Computed values

1. CuReO4 (space group I-4): PBEsol unit-cell volume (12 atoms) 304.6 Å³